Calculated properties

Formula, Space group, Case, Theory, Result, experimental value
orthorhombic YMn4Si2, Cmmm, "neutral Y interstitial, 28-atom simulation cell", SCAN, N(E) within ~0.4 eV of EF 0.612 states/eV per atom, -
triclinic C14H28CoNa2O20, P-1, -, r2SCAN+U+rVV10, H–O nearest-neighbor distance 0.98 Å; H–C nearest-neighbor distance 1.08 Å; C–O nearest-neighbor distance 1.25 Å; C–C nearest-neighbor distance 1.38 Å; Co–O nearest-neighbor distance 2.05 Å; Na–O nearest-neighbor distance 2.31 Å, -
wurtzite AlN, P63mc, at 300 K, r2SCAN meta-GGA, lattice contribution to the thermal conductivity parallel to a 350 W m⁻¹ K⁻¹; b-axis lattice thermal conductivity 350 W m⁻¹ K⁻¹; c-axis phonon thermal conductivity kph 310 W m⁻¹ K⁻¹, "thermal conductivity 250 W/(m K) (ceramic), thermal conductivity 2.5 W/(cm K) (single crystal, 300 K, grown by sublimation)"
rhombohedral MgSc2HfO6, R3, -, MACE-MPA-0 (machine-learned potential), elastic tensor component C44 78.59 GPa; ν (Hill average) 0.282; isotropic aggregate VP 6.887 km s⁻¹; isotropic aggregate VS 3.795 km s⁻¹; θD from the mean sound velocity 552.0 K, -
AgCuGa2Te2Se2, C2, F on Se's site, r2SCAN+rVV10 with HSE06 band edges, transition level ε(1+/1−) measured from the VBM 0.72 eV; transition level ε(1+/1−) measured down from the CBM 0.47 eV, -
Ni3Te2Se4, C2/m, -, r2SCAN meta-GGA, "ωp 2.22 eV; RMS Fermi velocity 3.35 ×10⁵ m/s; ρ·λ 36.9 ×10⁻¹⁶ Ω m²; smallest principal plasma frequency 1.45 eV; ωp,max 3.08 eV; electrical resistivity times electron mean free path (ρ·λ) for transport along the best axis 21.3 ×10⁻¹⁶ Ω m²", -
MgCdTe2, Pm, -, r2SCAN+rVV10 and r2SCAN, Frohlich constant for electrons 0.455; electron-polaron binding energy Eb 11 meV; polaronic electron mass 0.16 m0; dimensionless Fröhlich hole–phonon coupling constant 0.895; polaronic binding energy of a hole 22 meV; average LO phonon energy 24 meV, -
(001)-oriented monoclinic MgSc2Ga2O7 surface, Pm, -, r2SCAN meta-GGA, surface energy per unit area 0.52 J/m^2, -